{"formula": "tetragonal MgHf3ZrZn", "sg": "I4/mmm, tetragonal", "xc": "PET-OMat-S (machine-learned potential)", "G_Hill [GPa]": 31.86, "Young's modulus (Voigt–Reuss–Hill average) [GPa]": 83.04, "highest Γ-point phonon frequency of the simulation cell [1/cm]": 223.9, "energy relative to the composition-weighted average of MgZr4Zn and MgHf4Zn in their P4/mmm forms [meV atom⁻¹]": 5.645, "VRH Poisson's ratio": 0.303, "longitudinal sound velocity v_l (polycrystalline) [km/s]": 3.501}
{"formula": "tetragonal CdGa2SiAs4", "sg": "I-42m, tetragonal", "xc": "MACE-MPA-0 (machine-learned potential)", "G_Hill [GPa]": 26.07, "Young's modulus (Voigt–Reuss–Hill average) [GPa]": 68.71, "elastic stiffness constant C11 [GPa]": 84.76, "elastic stiffness constant C12 [GPa]": 53.71, "elastic stiffness constant C13 [GPa]": 51.52, "elastic stiffness constant C33 [GPa]": 82.64}
{"formula": "hexagonal Ti6InSn", "sg": "P-6m2, hexagonal", "xc": "MACE-MPA-0 (machine-learned potential)", "G_Hill [GPa]": 16.92, "Young's modulus (Voigt–Reuss–Hill average) [GPa]": 48.40, "elastic stiffness constant C11 [GPa]": 142.1, "elastic stiffness constant C12 [GPa]": 135.2, "elastic stiffness constant C13 [GPa]": 70.44, "elastic stiffness constant C33 [GPa]": 203.9}
{"formula": "tetragonal RuO4", "sg": "I-42m, tetragonal", "xc": "PET-OMat-S+D3(BJ) (machine-learned potential)", "G_Hill [GPa]": 8.64, "Young's modulus (Voigt–Reuss–Hill average) [GPa]": 20.81, "elastic stiffness constant C11 [GPa]": 27.60, "elastic stiffness constant C12 [GPa]": -2.01, "elastic stiffness constant C13 [GPa]": 6.47, "elastic stiffness constant C33 [GPa]": 30.28}
{"formula": "trigonal BaCaZn2Al2", "sg": "P-3m1, trigonal", "xc": "PET-OMAD-S (machine-learned potential)", "G_Hill [GPa]": 26.65, "Young's modulus (Voigt–Reuss–Hill average) [GPa]": 65.96, "elastic stiffness constant C11 [GPa]": 95.69, "elastic stiffness constant C12 [GPa]": 23.95, "elastic stiffness constant C13 [GPa]": 20.68, "elastic stiffness constant C33 [GPa]": 63.07}
{"formula": "monoclinic Rb4BeAsP", "sg": "Cm, monoclinic", "xc": "PET-MAD-S 1.6 (machine-learned potential)", "G_Hill [GPa]": 6.12, "Young's modulus (Voigt–Reuss–Hill average) [GPa]": 16.34, "highest Γ-point phonon frequency of the simulation cell [1/cm]": 818.0, "energy relative to the R3m ordering [meV atom⁻¹]": -0.545, "VRH Poisson's ratio": 0.335, "longitudinal sound velocity v_l (polycrystalline) [km/s]": 2.899}
{"formula": "cubic Ir7Zn", "sg": "Fm-3m, cubic", "xc": "GGA-PBEsol", "G_Hill [GPa]": 181.7, "Young's modulus (Voigt–Reuss–Hill average) [GPa]": 464.4, "elastic stiffness constant C11 [GPa]": 510.4, "elastic stiffness constant C12 [GPa]": 267.3, "elastic stiffness constant C44 [GPa]": 237.9, "VRH Poisson's ratio": 0.278}
{"formula": "trigonal CsLiSnBr6", "sg": "P312, trigonal", "xc": "MACE-MPA-0+D3(BJ) (machine-learned potential)", "G_Hill [GPa]": 4.07, "Young's modulus (Voigt–Reuss–Hill average) [GPa]": 10.84, "elastic stiffness constant C11 [GPa]": 21.42, "elastic stiffness constant C12 [GPa]": 9.07, "elastic stiffness constant C13 [GPa]": 6.95, "elastic stiffness constant C33 [GPa]": 12.04}
{"formula": "B5PAs3Sb", "sg": "R3m", "xc": "MACE-MPA-0 (machine-learned potential)", "G_Hill [GPa]": 70.16, "Young's modulus (Voigt–Reuss–Hill average) [GPa]": 183.4, "elastic stiffness constant C11 [GPa]": 254.5, "elastic stiffness constant C12 [GPa]": 103.9, "elastic stiffness constant C13 [GPa]": 102.1, "elastic stiffness constant C33 [GPa]": 306.8}
{"formula": "monoclinic Li5CuO4", "sg": "C2/m, monoclinic", "xc": "MACE-MPA-0 (machine-learned potential)", "G_Hill [GPa]": 42.03, "Young's modulus (Voigt–Reuss–Hill average) [GPa]": 107.2, "VRH Poisson's ratio": 0.275, "longitudinal sound velocity v_l (polycrystalline) [km/s]": 7.104, "shear sound speed (polycrystalline) [km/s]": 3.956, "Debye temperature derived from elastic moduli [K]": 608.1}
{"formula": "HfCo8", "sg": "I4/mmm", "xc": "MACE-MPA-0 (machine-learned potential)", "G_Hill [GPa]": 83.25, "Young's modulus (Voigt–Reuss–Hill average) [GPa]": 215.8, "elastic stiffness constant C11 [GPa]": 309.1, "elastic stiffness constant C12 [GPa]": 94.64, "elastic stiffness constant C13 [GPa]": 132.7, "elastic stiffness constant C33 [GPa]": 247.9}
{"formula": "orthorhombic ScTi2As", "sg": "Cmcm, orthorhombic", "case": "using the ScZr2As cell parameters", "xc": "MACE-MPA-0 (machine-learned potential)", "G_Hill [GPa]": 35.45, "Young's modulus (Voigt–Reuss–Hill average) [GPa]": 81.07, "VRH Poisson's ratio": 0.144, "longitudinal sound velocity v_l (polycrystalline) [km/s]": 4.474, "shear sound speed (polycrystalline) [km/s]": 2.886, "Debye temperature derived from elastic moduli [K]": 341.7}